{"compound": "CaAlVO5", "space_group": "P3121", "method": "PBE+U", "unit cell volume (24 atoms) [Å³]": 344.4}
{"compound": "YWN3", "space_group": "Cmcm", "method": "PET-OMAD-S (machine-learned potential)", "unit cell volume (Z = 4) [Å³]": 267.4}